DFT results

With r²SCAN+SOC, we obtain for electrons in hafnium nickel gallium antimonide Hf<sub>2</sub>Ni<sub>2</sub>GaSb (space group I-42d) (remark: The undoped crystal's own electrons and holes change the coefficient by 10 μV/K or more up to 10¹⁸ per cm³ at 600 K and up to 10¹⁹ at 900 K, and the second set's often at heavier doping and lower temperature too. Those values hang on the gap, and on giving electrons and holes the same relaxation time. HSE06 gives these bands a gap of 0.50 eV) a thermopower at 900 K for a doping level of 1e+18 cm⁻³ of -158 uV/K, a thermopower at 900 K for a doping level of 1e+19 cm⁻³ of -271 uV/K, a thermopower at 900 K for a doping level of 1e+20 cm⁻³ of -298 uV/K and a thermopower at 900 K for a doping level of 1e+21 cm⁻³ of -130 uV/K. Calculations on H2Hg2O3 (space group P-3m1) with r²SCAN+D3(BJ) yield a calculated E<sub>g</sub> of 0.00 eV. With DFT (r2SCAN), we obtain for purple plague (AuAl2) (space group Fm-3m) a frequency of the highest phonon mode of 326 cm^-1, an arithmetic mean of the phonon frequencies of 204 cm^-1, a Debye temperature from the mean lattice vibrational frequency of 391 K, a width of the largest phonon bandgap of 85 cm^-1, a zero-point energy (ZPE) of 37.9 meV atom⁻¹ and a heat capacity per unit mass at constant volume and 298 K of 0.272 J/(g K). Experiment gives AuAl2 (Fm-3m) a Debye temperature of 297 K (CaF2 type, calorimetric, from 1.4-4.2 K heat capacity, low-temperature calorimetry). With r²SCAN+rVV10 with HSE06 band edges, we obtain for BiGeTe3 (space group P-31m) a p-type Fermi-level pinning energy relative to the valence band maximum of -0.36 eV and an n-type doping limit below the CBM of 0.10 eV. With PET-MAD-S 1.6 (machine-learned potential), we obtain for YGeS (space group P4/nmm) a modulus of rigidity (Hill average) of 55.92 GPa, a Young's modulus E in the Hill approximation of 137.6 GPa, a single-crystal elastic constant C11 of 169.4 GPa, a single-crystal elastic constant C12 of 57.87 GPa, a single-crystal elastic constant C13 of 40.31 GPa and a single-crystal elastic constant C33 of 153.6 GPa. Calculations on ZrPdGa5 (space group P4/mmm) with DFT (r2SCAN) yield a ΔE<sub>f</sub> of -0.45 eV per atom. With DFT (r2SCAN), we obtain for RbSrScF6 (space group Imma) a distance between the nearest scandium and fluorine atoms of 1.99 Å, a distance between the nearest strontium and fluorine atoms of 2.36 Å and a distance between the nearest rubidium and fluorine atoms of 2.94 Å. With DFT (r2SCAN), we obtain for the aluminum bismuth antimonide Al<sub>2</sub>BiSb<sub>2</sub> (space group Pmn2<sub>1</sub>) a volume of 31.4 Å³ per atom. Calculations on BiBr<sub>2</sub>F (space group Immm) with hybrid DFT (HSE06) yield a calculated direct gap E<sub>g</sub>^dir of 3.59 eV, a bandgap calculated with spin–orbit coupling (SOC) of 2.59 eV and a calculated minimum direct band gap with spin-orbit coupling of 2.67 eV. Calculations on the cesium potassium palladium fluoride CsK<sub>2</sub>PdF<sub>6</sub> (space group P2<sub>1</sub>/c) with DFT (r2SCAN) yield an E_above_hull of 50 meV atom⁻¹, a cohesive energy E<sub>c</sub> of 3.61 eV per atom and a density of 3.75 g/cm3. Calculations on Mg on In's site in BiInS3 (space group Pnma) with r²SCAN+rVV10 with HSE06 band edges yield a (+1/-1) level relative to the valence band maximum of 0.51 eV and a (+1/-1) level's depth below the conduction band minimum of 1.67 eV. Calculations on rutile chromium(IV) oxide (space group P4<sub>2</sub>/mnm) with hybrid DFT (HSE06) yield a calculated E<sub>g</sub> of 0.00 eV. Calculations on K<sub>2</sub>SrGeO<sub>4</sub> (space group I-4) with r²SCAN shifted to the HSE06 gap yield a direct absorption onset at α = 1 μm⁻¹ of 5.29 eV, a calculated blueshift of the absorption onset from the bandgap of 0.57 eV, a direct absorption onset at α = 10 μm⁻¹ of 5.85 eV, a direct optical absorption coefficient α at λ = 589 nm of 0.00 per μm and an ideal solar cell efficiency η (thickness L = 0.5 μm, direct absorption) of 0.0 %. With PET-OMat-S (machine-learned potential), we obtain for Cs2CdSbH (space group P21/m) (remark: without LO-TO splitting) a highest optical phonon frequency at Γ of 1120 cm^-1. Calculations on the (001) face of scandium arsenide Sc<sub>3</sub>As<sub>2</sub> (space group Pnma) with DFT (r2SCAN) yield a γ<sub>surf</sub> of 1.11 J/m2. Calculations on FeCo<sub>2</sub>Ni<sub>2</sub> intermetallic (space group R3m) (+1.5% equibiaxial strain in (0001)) with PBEsol+DMFT yield a largest long-lived d-shell local moment in the paramagnetic state of 1.680 μ_B, a maximum instantaneous local moment of a d shell of 2.335 μ_B and a m*/m<sub>band</sub> of 2.618. Calculations on SmPt4Al6 (space group P-6m2) with DFT (r2SCAN) yield a bulk elastic modulus of 155 GPa. With r²SCAN+U, we obtain for K<sub>2</sub>Mn(SeO<sub>4</sub>)<sub>2</sub>·2H<sub>2</sub>O (space group P-1) a number of electrons in occupied 4p states per Se atom of 1.4, a mean energy of the filled selenium 4p states measured from the valence band edge of -6.35 eV, a number of electrons in occupied 2p states per O atom of 5.0 and a mean energy of the filled oxygen 2p states measured from the valence band edge of -3.58 eV. With DFT (r2SCAN), we obtain for the (100) surface of YScTe (space group P4/nmm) (10.5 Å film) a ⟨d<sub>NN</sub>⟩ of 3.063 Å, a film thickness t from the outermost nuclear positions of 8.796 Å and a separation of the closest pair of atoms of 3.017 Å. Calculations on LaCu<sub>6</sub>Ga<sub>4</sub> intermetallic (space group P-6m2) with DFT (r2SCAN) yield a lanthanum electric field gradient (V<sub>zz</sub>) of -3.94 ×10²¹ V/m², a La-site field-gradient asymmetry parameter of 0.00, an absolute value of eQV_zz/h at the lanthanum nucleus of 19.6 MHz and a max. NQR freq. (La) of 4.21 MHz. Calculations on the (11-20) In<sub>2</sub>Ga<sub>2</sub>P<sub>3</sub>As surface (space group P3m1) (slab thickness = 4.0 Å) with DFT (PBEsol) yield an E<sub>vac</sub> − E<sub>VBM</sub> of 5.64 eV. With hybrid DFT (HSE06), we obtain for LaAg2GaS4 (space group I-4) a density of 4.508 g/cm3, a ⟨d<sub>NN</sub>⟩ of 2.424 Å, an a of 5.835 Å, a lattice parameter c of 11.96 Å and a La-site bond length averaged over the 4 nearest neighbours of 2.757 Å. Calculations on Ir<sub>2</sub>RhCo<sub>2</sub> intermetallic (space group Cmcm) with optB88-vdW yield a magnetic moment of 0.36 μB/atom. With DFT (r2SCAN), we obtain for the holmium iridium germanide HoIrGe<sub>2</sub> (space group Immm) an RMS atomic displacement (Ho, a axis, 298 K) of 0.081 Å, an rms displacement of Ho along the b axis at 298 K of 0.081 Å, a u<sub>rms</sub> of Ho along c at 298 K of 0.083 Å, an RMS atomic displacement (Ir, a axis, 298 K) of 0.068 Å, an rms displacement of Ir along the b axis at 298 K of 0.059 Å and a u<sub>rms</sub> of Ir along c at 298 K of 0.069 Å. With hybrid DFT (HSE06), we obtain for the cadmium tin oxide Cd<sub>2</sub>Sn<sub>3</sub>O<sub>8</sub> (space group C2/m) (pressurized to 6 GPa) a volume of 13.0 Å³ per atom. With hybrid DFT (HSE06), we obtain for the scandium platinum phosphide ScPtP (space group P-62m) a bandgap calculated with spin–orbit coupling (SOC) of 0.00 eV. Calculations on the (010) face of barium tin oxide Ba<sub>4</sub>Sn<sub>3</sub>O<sub>10</sub> (space group Cmce) (O-terminated, with Ba and Sn beneath, from the bulk band edges) with DFT (r2SCAN) yield an E<sub>vac</sub> − E<sub>VBM</sub> of 4.61 eV. Calculations on Ba2InGaO5 (space group Cmc21) with DFT (r2SCAN) yield a number of electrons in occupied 4s states per Ga atom of 0.5, a mean energy of the filled gallium 4s states measured from the valence band edge of -5.24 eV, a number of electrons in occupied 4p states per Ga atom of 0.8, a mean energy of the filled gallium 4p states measured from the valence band edge of -3.12 eV, a number of electrons in occupied 2p states per O atom of 5.1 and a mean energy of the filled oxygen 2p states measured from the valence band edge of -1.49 eV. Calculations on C<sub>2</sub>H<sub>14</sub>N<sub>2</sub>O<sub>16</sub>P<sub>4</sub>Sc<sub>2</sub> (space group P2/c) with r²SCAN+rVV10 yield an average QTAIM charge of N of -1.13 e, an average QTAIM charge of H of 0.43 e, an average QTAIM charge of Sc of 2.22 e, an average QTAIM charge of C of 0.28 e, an average QTAIM charge of P of 3.89 e and an average QTAIM charge of O of -1.52 e. Calculations on the sodium zinc arsenide NaZn<sub>4</sub>As<sub>3</sub> (space group R-3m) with DFT (r2SCAN) yield a sodium electric field gradient (V<sub>zz</sub>) of -0.183 ×10²¹ V/m², a Na-site field-gradient asymmetry parameter of 0.00, an absolute value of eQV_zz/h at the sodium nucleus of 0.460 MHz and a max. NQR freq. (Na) of 0.230 MHz. Calculations on the potassium hafnium oxide K<sub>4</sub>Hf<sub>5</sub>O<sub>12</sub> (space group P-3m1) with HSE06, with r²SCAN's spin-orbit correction yield a calculated photodiode E<sub>g</sub> of 4.79 eV. With DFT (r2SCAN), we obtain for the lanthanum rhodium indium germanide La<sub>2</sub>Rh<sub>3</sub>InGe<sub>4</sub> (space group P-4m2) a volume-normalized absorption cross section of a small nanosphere in water (400–700 nm) of 18 μm²/μm³ and a volume-normalized absorption cross section of a small nanosphere in water (700–1350 nm) of 7.4 μm²/μm³.